According to r2SCAN, tetragonal Co1 Mg1 S2 in I-42d, no. 122 has a conventional cell volume of 327.2 Å³ and a number of atoms in the cell of 16.